{"formula": "Cs2SrCo3F12 (cesium strontium cobalt fluoride)", "sg": "C2/m", "xc": "r2SCAN+U", "Curie Weiss temperature [K]": -176}
{"formula": "CuZn2Ta2O8 (copper zinc tantalum oxide)", "sg": "C2/c", "xc": "r²SCAN", "magnetisation [T]": 0.080}
{"formula": "SrHf4S8", "sg": "C2/m", "xc": "r2SCAN+rVV10", "colour CIELAB (L*)": 49, "colour CIELAB (a*)": 2, "colour CIELAB (b*)": -21, "colour CIELAB (C*)": 21}
{"formula": "VBiO5", "sg": "C2/c", "xc": "GGA-PBEsol", "energy of formation [eV per atom]": -1.53}